First-principles data

Task: estimate the r²SCAN with spin–orbit coupling result for Br1 I1 K4 O1 (I4mm).
Answer: valence spin splitting 0.00 meV and conduction spin splitting 0.00 meV

Task: estimate the r²SCAN with spin–orbit coupling result for RbSc3F10 (Pmma).
Answer: valence spin splitting 0.00 meV, valence spin splitting coefficient α 0.00 eV Å, conduction spin splitting 0.00 meV and conduction spin splitting coefficient α 0.00 eV Å

Task: estimate the r²SCAN with spin–orbit coupling result for TlPb2YBr8 (P2/m).
Answer: valence spin splitting 0.00 meV, valence spin splitting coefficient α 0.00 eV Å, conduction spin splitting 0.00 meV and conduction spin splitting coefficient α 0.00 eV Å

Task: estimate the r²SCAN with spin–orbit coupling result for C8H13CdCl2N5O4 (P-1).
Answer: valence spin splitting 0.00 meV, valence spin splitting coefficient α 0.00 eV Å, conduction spin splitting 0.00 meV and conduction spin splitting coefficient α 0.00 eV Å

Task: estimate the r²SCAN with spin–orbit coupling result for plumboselite (Pb<sub>3</sub>O<sub>2</sub>(SeO<sub>3</sub>)) (Cmc2<sub>1</sub>).
Answer: valence spin splitting 0.00 meV, conduction spin splitting 0.00 meV and conduction spin splitting coefficient α 0.06 eV Å

Task: estimate the r²SCAN with spin–orbit coupling result for InTaO<sub>4</sub> (indium tantalate) (I4<sub>1</sub>md).
Answer: valence spin splitting 0.00 meV, conduction spin splitting 5 meV and conduction spin splitting coefficient α 0.14 eV Å

Task: estimate the r²SCAN with spin–orbit coupling result for Cs<sub>2</sub>RbMgBr<sub>5</sub> (Immm).
Answer: valence spin splitting 0.00 meV, valence spin splitting coefficient α 0.00 eV Å, conduction spin splitting 0.00 meV and conduction spin splitting coefficient α 0.00 eV Å

Task: estimate the r²SCAN with spin–orbit coupling result for C<sub>8</sub>H<sub>9</sub>NO<sub>6</sub> (Pc).
Answer: valence spin splitting 0.00 meV and conduction spin splitting 0.00 meV

Task: estimate the r²SCAN with spin–orbit coupling result for RbYTe<sub>4</sub> (P4/nbm).
Answer: valence spin splitting 0.00 meV, valence spin splitting coefficient α 0.00 eV Å, conduction spin splitting 0.00 meV and conduction spin splitting coefficient α 0.00 eV Å

Task: estimate the r²SCAN with spin–orbit coupling result for pre-perovskite PTO.
Answer: valence spin splitting 0.00 meV, valence spin splitting coefficient α 0.00 eV Å, conduction spin splitting 0.00 meV and conduction spin splitting coefficient α 0.00 eV Å

Task: estimate the r²SCAN with spin–orbit coupling result for NaGaO<sub>2</sub> (sodium gallate) (R-3m).
Answer: valence spin splitting 0.00 meV, valence spin splitting coefficient α 0.00 eV Å, conduction spin splitting 0.00 meV and conduction spin splitting coefficient α 0.00 eV Å

Task: estimate the r²SCAN with spin–orbit coupling result for ordered K<sub>2.5</sub>Na<sub>0.5</sub>S<sub>2</sub>O<sub>6</sub>Cl (P4/mnc).
Answer: valence spin splitting 0.00 meV, valence spin splitting coefficient α 0.00 eV Å, conduction spin splitting 0.00 meV and conduction spin splitting coefficient α 0.00 eV Å

Task: estimate the r²SCAN with spin–orbit coupling result for Sn<sub>2</sub>ClF<sub>3</sub> (P2<sub>1</sub>/m).
Answer: valence spin splitting 0.00 meV, valence spin splitting coefficient α 0.00 eV Å, conduction spin splitting 0.00 meV and conduction spin splitting coefficient α 0.00 eV Å

Task: estimate the r²SCAN with spin–orbit coupling result for Sr2SiSe4 (Ama2).
Answer: valence spin splitting 3 meV, valence spin splitting coefficient α 0.12 eV Å and conduction spin splitting 0.00 meV

Q: What does r²SCAN with spin–orbit coupling give for BaAgInF6 (P312)?
A: The valence spin splitting is 57 meV and the conduction spin splitting is 0.00 meV.

Q: What does r²SCAN with spin–orbit coupling give for CaZr4O9 (C2/m)?
A: The valence spin splitting is 0.00 meV, the valence spin splitting coefficient α is 0.00 eV Å, the conduction spin splitting is 0.00 meV and the conduction spin splitting coefficient α is 0.00 eV Å.

Task: estimate the r²SCAN with spin–orbit coupling result for Rb<sub>3</sub>SiH<sub>7</sub> (P4/mbm).
Answer: valence spin splitting 0.00 meV, valence spin splitting coefficient α 0.00 eV Å, conduction spin splitting 0.00 meV and conduction spin splitting coefficient α 0.00 eV Å

Task: estimate the r²SCAN with spin–orbit coupling result for K<sub>4</sub>Ba<sub>2</sub>SnP<sub>4</sub> (Cc).
Answer: valence spin splitting 13 meV, valence spin splitting coefficient α 0.14 eV Å and conduction spin splitting 0.00 meV

Q: What does r²SCAN with spin–orbit coupling give for Ag<sub>2</sub>Se (silver selenide) (P4/nmm)?
A: The valence spin splitting is 0.00 meV, the valence spin splitting coefficient α is 0.00 eV Å, the conduction spin splitting is 0.00 meV and the conduction spin splitting coefficient α is 0.00 eV Å.

Q: What does r²SCAN with spin–orbit coupling give for SrGaAsO (P63mc)?
A: The valence spin splitting is 0.00 meV, the conduction spin splitting is 0.00 meV and the conduction spin splitting coefficient α is 0.24 eV Å.

Task: estimate the r²SCAN with spin–orbit coupling result for Sr(OH)<sub>2</sub>·H<sub>2</sub>O (Pmc2<sub>1</sub>).
Answer: valence spin splitting 0.00 meV and conduction spin splitting 0.00 meV

Task: estimate the r²SCAN with spin–orbit coupling result for LaPoCl (P4/nmm).
Answer: valence spin splitting 0.00 meV, valence spin splitting coefficient α 0.00 eV Å, conduction spin splitting 0.00 meV and conduction spin splitting coefficient α 0.00 eV Å

Task: estimate the r²SCAN with spin–orbit coupling result for SrAl<sub>2</sub>C<sub>2</sub> (P-3m1).
Answer: valence spin splitting 0.00 meV, valence spin splitting coefficient α 0.00 eV Å, conduction spin splitting 0.00 meV and conduction spin splitting coefficient α 0.00 eV Å

Task: estimate the r²SCAN with spin–orbit coupling result for CsAgZnS<sub>2</sub> (Cmme).
Answer: valence spin splitting 0.00 meV, valence spin splitting coefficient α 0.00 eV Å, conduction spin splitting 0.00 meV and conduction spin splitting coefficient α 0.00 eV Å

Q: What does r²SCAN with spin–orbit coupling give for LiAuS (Fddd)?
A: The valence spin splitting is 0.00 meV, the valence spin splitting coefficient α is 0.00 eV Å, the conduction spin splitting is 0.00 meV and the conduction spin splitting coefficient α is 0.00 eV Å.

Q: What does r²SCAN with spin–orbit coupling give for Y<sub>2</sub>BrCl<sub>2</sub> (C2/m)?
A: The valence spin splitting is 0.00 meV, the valence spin splitting coefficient α is 0.00 eV Å, the conduction spin splitting is 0.00 meV and the conduction spin splitting coefficient α is 0.00 eV Å.

Task: estimate the r²SCAN with spin–orbit coupling result for Cs<sub>4</sub>PtTe (P4/mmm).
Answer: valence spin splitting 0.00 meV, valence spin splitting coefficient α 0.00 eV Å, conduction spin splitting 0.00 meV and conduction spin splitting coefficient α 0.00 eV Å

Q: What does r²SCAN with spin–orbit coupling give for C10H18N2O7Zn (P-1)?
A: The valence spin splitting is 0.00 meV, the valence spin splitting coefficient α is 0.00 eV Å, the conduction spin splitting is 0.00 meV and the conduction spin splitting coefficient α is 0.00 eV Å.

Task: estimate the r²SCAN with spin–orbit coupling result for Mg<sub>3</sub>Ga<sub>2</sub>S<sub>6</sub> (R3).
Answer: valence spin splitting 4 meV and conduction spin splitting 0.00 meV

Task: estimate the r²SCAN with spin–orbit coupling result for C<sub>11</sub>H<sub>18</sub>O<sub>3</sub> (P2<sub>1</sub>).
Answer: valence spin splitting 0.00 meV and conduction spin splitting 0.00 meV

Task: estimate the r²SCAN with spin–orbit coupling result for LiAgF<sub>6</sub> (R-3).
Answer: valence spin splitting 0.00 meV, valence spin splitting coefficient α 0.00 eV Å, conduction spin splitting 0.00 meV and conduction spin splitting coefficient α 0.00 eV Å

Q: What does r²SCAN with spin–orbit coupling give for ZnPtCl<sub>6</sub> (C2)?
A: The valence spin splitting is 11 meV and the conduction spin splitting is 1 meV.